{"formula": "barium strontium copper fluoride (BaSr2CuF8)", "sg": "P-1", "case": "evaluated at temperature T = 300 K", "xc": "r²SCAN", "frequency below which heat is carried (50%) [cm-1]": 43, "frequency below which heat is carried (90%) [cm-1]": 167}
{"formula": "SnMg2GeP4", "sg": "I-4", "case": "evaluated at temperature T = 300 K", "xc": "r²SCAN", "frequency below which heat is carried (50%) [cm-1]": 50, "frequency below which heat is carried (90%) [cm-1]": 129}
{"formula": "molybdenite (molybdenum disulfide)", "sg": "P63/mmc", "case": "evaluated at temperature T = 600 K", "xc": "r2SCAN+rVV10", "frequency below which heat is carried (50%) [cm-1]": 112, "frequency below which heat is carried (90%) [cm-1]": 172}
{"formula": "ordered Ga0.75Al0.25P", "sg": "P-43m", "case": "evaluated at temperature T = 600 K", "xc": "r²SCAN", "frequency below which heat is carried (50%) [cm-1]": 63, "frequency below which heat is carried (90%) [cm-1]": 118}
{"formula": "Han purple (BaCuSi2O6)", "sg": "I41/acd", "case": "evaluated at temperature T = 600 K", "xc": "r²SCAN", "frequency below which heat is carried (50%) [cm-1]": 138, "frequency below which heat is carried (90%) [cm-1]": 443}
{"formula": "magnesium vanadium oxide (MgV4O10)", "sg": "P-1", "case": "evaluated at temperature T = 600 K", "xc": "r2SCAN+U", "frequency below which heat is carried (50%) [cm-1]": 72, "frequency below which heat is carried (90%) [cm-1]": 203}
{"formula": "Zn2Ba2SbAsF2", "sg": "P4mm", "case": "evaluated at temperature T = 300 K", "xc": "r²SCAN", "remark": "These force constants put the top of the spectrum at 286 cm⁻¹, where frozen waves give 309, so the fit is doubtful", "frequency below which heat is carried (50%) [cm-1]": 46, "frequency below which heat is carried (90%) [cm-1]": 91}
{"formula": "spinel CoFe2O4", "sg": "Fd-3m", "case": "at 600 K", "xc": "r2SCAN+U", "frequency below which heat is carried (50%) [cm-1]": 61, "frequency below which heat is carried (90%) [cm-1]": 171}